Computed values

At the r2SCAN level, tetragonal Ag6SiO4(SeO4) [I4_1/amd, #141] (at 300 kelvin) shows a 50% quantile of the κ_L-weighted phonon frequency distribution for a 100 nm grain size of 41 cm-1 and a 90% quantile of the κ_L-weighted phonon frequency distribution for a 100 nm grain size of 275 cm-1.
At the r2SCAN level, cubic MgHfIrAl [F-43m, #216] (at 300 kelvin) shows a 50% quantile of the κ_L-weighted phonon frequency distribution for a 100 nm grain size of 74 cm-1 and a 90% quantile of the κ_L-weighted phonon frequency distribution for a 100 nm grain size of 133 cm-1.
According to r2SCAN, Y(CN2)F [P21/m] (at 600 K) has a 50% quantile of the κ_L-weighted phonon frequency distribution for a 100 nm grain size of 89 cm-1 and a 90% quantile of the κ_L-weighted phonon frequency distribution for a 100 nm grain size of 257 cm-1.
At the r2SCAN level, trigonal SrPtSbO6 [P312, #149] (at 600 kelvin) shows a 50% quantile of the κ_L-weighted phonon frequency distribution for a 100 nm grain size of 65 cm-1 and a 90% quantile of the κ_L-weighted phonon frequency distribution for a 100 nm grain size of 167 cm-1.
At the r2SCAN level, monoclinic BaAuO2 [C2/m, #12] (at 300 kelvin) shows a 50% quantile of the κ_L-weighted phonon frequency distribution for a 100 nm grain size of 66 cm-1 and a 90% quantile of the κ_L-weighted phonon frequency distribution for a 100 nm grain size of 328 cm-1.
At the r2SCAN level, CaPtTeO6 [P312] (at 300 K) shows a 50% quantile of the κ_L-weighted phonon frequency distribution for a 100 nm grain size of 104 cm-1 and a 90% quantile of the κ_L-weighted phonon frequency distribution for a 100 nm grain size of 203 cm-1.
At the r2SCAN level, Tl2SnO3 [Pnma] (at 300 K) shows a 50% quantile of the κ_L-weighted phonon frequency distribution for a 100 nm grain size of 88 cm-1 and a 90% quantile of the κ_L-weighted phonon frequency distribution for a 100 nm grain size of 235 cm-1.
According to r2SCAN, hexagonal lutetium scandium oxide (LuScO3) [P6_3cm, #185] (at 300 kelvin) has a 50% quantile of the κ_L-weighted phonon frequency distribution for a 100 nm grain size of 79 cm-1 and a 90% quantile of the κ_L-weighted phonon frequency distribution for a 100 nm grain size of 240 cm-1.
According to r2SCAN, SrIn2N2 [P63/mmc] (at 300 K) has a 50% quantile of the κ_L-weighted phonon frequency distribution for a 100 nm grain size of 108 cm-1 and a 90% quantile of the κ_L-weighted phonon frequency distribution for a 100 nm grain size of 167 cm-1.
According to r²SCAN+rVV10, Sr2CdAs2 [Cmc21] (at 600 K) has a 50% quantile of the κ_L-weighted phonon frequency distribution for a 100 nm grain size of 41 cm-1 and a 90% quantile of the κ_L-weighted phonon frequency distribution for a 100 nm grain size of 119 cm-1.
At the r²SCAN+rVV10 level, LaInS3 [P21/m] (at 300 K) shows a 50% quantile of the κ_L-weighted phonon frequency distribution for a 100 nm grain size of 52 cm-1 and a 90% quantile of the κ_L-weighted phonon frequency distribution for a 100 nm grain size of 144 cm-1.
According to r²SCAN+rVV10, monoclinic CrPSeS3 [C2/m, #12] (at 300 kelvin) has a 50% quantile of the κ_L-weighted phonon frequency distribution for a 100 nm grain size of 60 cm-1 and a 90% quantile of the κ_L-weighted phonon frequency distribution for a 100 nm grain size of 153 cm-1.
At the r2SCAN level, hexagonal SrGaSbO [P6_3mc, #186] (at 300 kelvin) shows a 50% quantile of the κ_L-weighted phonon frequency distribution for a 100 nm grain size of 65 cm-1 and a 90% quantile of the κ_L-weighted phonon frequency distribution for a 100 nm grain size of 120 cm-1.
At the r2SCAN level, Ca2PbO4 [Pbam] (at 300 K) shows a 50% quantile of the κ_L-weighted phonon frequency distribution for a 100 nm grain size of 97 cm-1 and a 90% quantile of the κ_L-weighted phonon frequency distribution for a 100 nm grain size of 276 cm-1.